DFT results

crystal	space group	system	theory	remark	lowest energy barrier for long-range migration of interstitial Cu [eV]
Ba2PtO2	I4/mmm, No. 139	ion: Cu, by: interstitial, directions: 1	r2SCAN (on a learned potential's structures, which DFT didn't relax again where its forces were small, with any size correction from that potential's own relaxations)	here with no correction for the supercell's size	0.47